Within rSCAN, Mn₂CuCoSe₄ (space group P4̄2m) (remark: doubtful) is found to have a volume of the unit cell of 183.0 Å³ and a number of formula units Z of 1.

Within revPBE0, Al$_{2}$Na$_{2}$Po$_{3}$Te (space group Fmm2) is found to have a volume of the unit cell of 1012 Å³, a number of atoms in the cell of 32 and a volume per atom of 31.63 Å³.

NbV$_{15}$ (space group Cmmm) was studied in PBEsol, where its volume of the unit cell (Z = 2) equals 424.3 Å³.

AsMnTc (space group P-62m) was studied in r2SCAN, where its volume of the unit cell equals 133.0 Å³, its number of atoms in the cell equals 9 and its volume per atom equals 14.78 Å³.

Within PET-OMat-S (machine-learned potential), CsCl-type CoTi is found to have a volume of the unit cell of 26.52 Å³ and a number of formula units Z of 1.

Within PBEsol, As$_{4}$GaIn$_{5}$P$_{2}$ (space group P4mm) is found to have a volume of the unit cell of 255.8 Å³ and a number of atoms in the cell of 12.

Within LDA, zinc-blende HfC (space group F-43m) is found to have a volume of the unit cell (8 atoms) of 122.2 Å³.

Within MACE-MPA-0 (machine-learned potential), ClNa$_{2}$O$_{6}$Sc (space group R-3) is found to have a volume of the unit cell (hexagonal axes) of 331.8 Å³ and a number of formula units Z of 3.

As$_{2}$Nb$_{3}$Rh$_{2}$ (space group Pmc2$_{1}$) was studied in r²SCAN+rVV10, where its volume of the unit cell equals 440.7 Å³ and its number of formula units Z equals 4.

Within HSE06, In$_{3}$Pt$_{5}$ (space group Pbam) is found to have a volume of the unit cell of 269.3 Å³, a number of formula units Z of 2 and a volume per atom of 16.83 Å³.

Within r2SCAN, Ca$_{3}$N$_{6}$Th$_{2}$Zr (space group C2/m) is found to have a volume of the unit cell of 376.8 Å³, a number of formula units Z of 2 and a volume per atom of 15.70 Å³.

Bi$_{2}$Sb$_{2}$Se$_{3}$Te$_{3}$ (space group C2/m) was studied in MACE-MPA-0+D3(BJ) (machine-learned potential), where its volume of the unit cell (20 atoms) equals 602.8 Å³.

C$_{3}$Nb$_{5}$Se$_{6}$Ta (space group Cm) was studied in r²SCAN+D3(BJ), where its volume of the unit cell (Z = 2) equals 519.1 Å³ and its volume per atom equals 17.30 Å³.

Mg2HgZnS4 (space group I-42m) was studied in r²SCAN+rVV10, where its volume of the unit cell equals 357.3 Å³ and its number of formula units Z equals 2.

Within r2SCAN, TiTa4C5 (space group I4/m) is found to have a volume of the unit cell of 218.6 Å³, a number of atoms in the cell of 20 and a volume per atom of 10.93 Å³.

Cu2AlTlSe4 (space group I-4) was studied in r2SCAN, where its volume of the unit cell (Z = 2) equals 377.5 Å³.

NiGa2 (space group P4/mmm) was studied in PBEsol, where its volume of the unit cell equals 44.80 Å³ and its number of atoms in the cell equals 3.

Within r²SCAN+U, Cl$_{6}$CoCrRb (space group Cm) is found to have a volume of the unit cell (18 atoms) of 441.4 Å³.

AgAsLi$_{2}$S$_{4}$ (space group I-42m) was studied in LDA, where its volume of the unit cell (Z = 2) equals 313.7 Å³ and its volume per atom equals 19.60 Å³.

Within PET-OMAD-S (machine-learned potential), KPb$_{2}$Rb$_{3}$Zn$_{2}$ (space group Pm) is found to have a volume of the unit cell of 311.0 Å³ and a number of formula units Z of 1.

SiGe (space group P63/mmc) was studied in PET-OMAD-S (machine-learned potential), where its volume of the unit cell equals 169.7 Å³, its number of atoms in the cell equals 8 and its volume per atom equals 21.22 Å³.

D023-ZrGa3 (space group I4/mmm) was studied in r2SCAN, where its volume of the unit cell (16 atoms) equals 272.6 Å³.

Within r2SCAN, AsLi$_{2}$S$_{4}$Sc$_{3}$ (space group R-3m) is found to have a volume of the unit cell (hexagonal axes, Z = 3) of 555.9 Å³.

Within r2SCAN, GaV$_{6}$Zn (space group Amm2) is found to have a volume of the unit cell of 215.8 Å³, a number of atoms in the cell of 16 and a volume per atom of 13.49 Å³.